formula; space group; theory; polycrystalline shear modulus in the Voigt-Reuss-Hill approximation [GPa]; modulus of elasticity (Hill average) [GPa]; C11 [GPa]; C12 [GPa]; C13 [GPa]; C33 [GPa]
Bi4Mg5Sr; P-3m1, #164; DFT-PBEsol; 17.90; 46.46; 64.81; 31.08; 22.00; 64.88